Compound	Functional	Remark	Result
Sr3SnO(100) (Pm-3m) deposited on HfZrO4(001) (P-1) [baddeleyite (001)]	r²SCAN+rVV10	this method failed a lab check: work of separation	work of interfacial separation 2.05 J/m²
Fm-3m LaMg3(100) on P6/mmm NbB2(0001), fit 4	r²SCAN+rVV10	-	work of interfacial separation 3.19 J/m²; smallest cross-interface atomic separation 2.43 Å; work function of LaMg3 minus that of NbB2 -3.26 eV
I-4 ZnGa2Te4(100) on I4mm Pb2ZrTiO6(110) [perovskite (100)]	r²SCAN+rVV10	-	work of interfacial separation 0.295 J/m²; smallest cross-interface atomic separation 2.87 Å; interface dipole potential -0.219 eV
MoP(10-10) (P-6m2) deposited on MgSe2(100) (Pa-3)	r²SCAN+rVV10	this method failed a lab check: work of separation	work of interfacial separation 0.670 J/m²
In2O3(110) (bixbyite structure) covered by Ca(111)	r²SCAN+rVV10	the interface didn't stay intact; this method failed its lab check	work of separation (WoS) 3.28 J/m²; work of adhesion Wad (at most 2γ_metal) 1.12 J/m²; wetting angle 0 °
InGaSb2(100) (P-4m2) [zincblende (110)] deposited on CdZnTe2(112) (P-4m2) [zincblende (110)], coincidence cell 4	r²SCAN+rVV10	-	work of separation (WoS) 0.96 J/m²; min. cross-interface atomic distance 2.63 Å; interface dipole energy -0.18 eV
PdGe(011) (Pnma) deposited on Sb2Te(0001) (P-3m1)	r²SCAN+rVV10	-	work of interfacial separation 0.762 J/m²; smallest cross-interface atomic separation 2.70 Å; work function of PdGe minus that of Sb2Te 0.328 eV
P63/mmc AuSn(10-11) on F-43m GaN(110), fit 2	r²SCAN+rVV10	this method failed a lab check: work of separation	work of interfacial separation 1.54 J/m²
SrZn2P2(0001) (P-3m1) deposited on K2Pt(111) (Fm-3m)	r²SCAN+rVV10	-	work of interfacial separation 0.58 J/m²; smallest cross-interface atomic separation 2.58 Å; interface dipole potential 2.48 eV
SrO(100) (Fm-3m) deposited on HfO2(101) (P4_2/nmc), coincidence cell 4	r²SCAN+rVV10	-	work of interfacial separation 0.938 J/m²; smallest cross-interface atomic separation 1.93 Å; interface dipole potential -1.43 eV
WO3(001) (monoclinic tungsten trioxide structure) covered by Pt(111)	r²SCAN+rVV10	this method failed a lab check: a work of adhesion's change between two substrates	work of separation (WoS) 0.62 J/m²; work of adhesion Wad (at most 2γ_metal) 0.62 J/m²; wetting angle 135 °
Fm-3m SrO(100) on P21/c TaON(100)	r²SCAN+rVV10	-	work of interfacial separation 1.03 J/m²; smallest cross-interface atomic separation 2.51 Å; interface dipole potential -1.69 eV